| formula | symmetry | functional | result |
|---|---|---|---|
| Hf5Ta | P-62m, hexagonal | r2SCAN-L | volume of the unit cell 129.8 Å³; number of atoms in the cell 6; volume per atom 21.64 Å³ |
| Dy4Ni3Ga | Pmm2, orthorhombic | r²SCAN | volume of the unit cell (8 atoms) 163.8 Å³ |